Simulation summary

Task: estimate the r2SCAN+rVV10 result for a-Zr0.58Hf0.27La0.15O1.216N0.473 (remark: a learned potential made the glass; this method failed its lab check; its conductivities tend to be low).
Answer: Allen–Feldman thermal conductivity κAF at 300 K 0.851 W/(m K) and coefficient of thermal diffusivity at 300 K 0.357 mm²/s